| formula | space group | system | method | remark | result |
|---|---|---|---|---|---|
| CdZnTe2 | P3m1 | Te on Cd's site | r2SCAN+rVV10 with HSE06 band edges | further charges may be stable | emission FWHM at 300 K for hole capture in charge state -2 0.30 eV |
| ZrOTe | P4/nmm | zirconium interstitial | r2SCAN+rVV10 with HSE06 band edges | further charges may be stable | emission linewidth at 300 K for electron capture by the +3 charge state 0.21 eV |
| Ag$_2$CdSnSe$_2$S$_2$ | Fmm2 | antimony incorporated on the tin sublattice | r2SCAN+rVV10 with HSE06 band edges | - | emission FWHM at 300 K for hole capture in charge state 0 0.28 eV |
| CdPdF$_6$ | R-3 | silver incorporated on the cadmium sublattice | r2SCAN with HSE06 band edges | - | emission FWHM at 300 K for hole capture in charge state -1 0.36 eV |
| Ba$_3$Zr$_2$O$_7$ | I4/mmm | zirconium interstitial | r2SCAN with HSE06 band edges | further charges may be stable | emission FWHM at 300 K for hole capture in charge state +3 0.67 eV |
| rhombohedral BaTiO$_3$ | - | nickel incorporated on the barium sublattice | HSE06 | - | emission linewidth at 300 K for electron capture by the +1 charge state 0.81 eV |
| sinoite (Si$_2$ON$_2$) | - | carbon incorporated on the oxygen sublattice | HSE06 | - | emission FWHM at 300 K for hole capture in charge state -1 0.74 eV |
| orthorhombic BeSiN$_2$ | - | antisite silicon on the nitrogen sublattice, Wyckoff site 4a, x = 0.08, y = 0.62, z = 0.37 | r2SCAN with HSE06 band edges | further charges may be stable | emission FWHM at 300 K for hole capture in charge state -1 0.65 eV |
| CaTa$_2$O(P$_4$O$_{13}$)(P$_2$O$_7$) | C2/m | chlorine incorporated on the oxygen sublattice, 4i site at (0.28, 0, 0.46) | r2SCAN with HSE06 band edges | further charges may be stable | emission FWHM at 300 K for hole capture in charge state 0 0.77 eV |
| AgInGeTe$_4$ | I-4 | antimony incorporated on the germanium sublattice | r2SCAN+rVV10 with HSE06 band edges | further charges may be stable | emission FWHM at 300 K for hole capture in charge state 0 0.21 eV |
| SrY2O4 | Pnma | Zr on Y's site, site 4c at 0.08 0.25 0.89 | r2SCAN with HSE06 band edges | further charges may be stable | emission FWHM at 300 K for hole capture in charge state 0 0.65 eV |
| Ba$_2$Mg$_3$F$_{10}$ | C2/m | antisite barium on the magnesium sublattice, 4i site at (0.43, 0, 0.55) | r2SCAN with HSE06 band edges | - | emission linewidth at 300 K for electron capture by the +1 charge state 1.00 eV |
| Cs$_3$Tb$_2$DyS$_6$ | C2/m | zirconium incorporated on the dysprosium sublattice | r2SCAN+rVV10 with HSE06 band edges | further charges may be stable | emission FWHM at 300 K for hole capture in charge state 0 0.34 eV |
| wurtz-stannite Cu$_2$CdSnS$_4$ | - | antimony incorporated on the tin sublattice | r2SCAN with HSE06 band edges | - | emission FWHM at 300 K for hole capture in charge state 0 0.25 eV |
| 3C-SiC | F-43m | aluminum incorporated on the carbon sublattice | HSE06 | further charges may be stable | emission FWHM at 300 K for hole capture in charge state -1 0.41 eV |
| chalcopyrite CdSiAs$_2$ | - | silicon vacancy | r2SCAN with HSE06 band edges | further charges may be stable | emission FWHM at 300 K for hole capture in charge state -3 0.19 eV |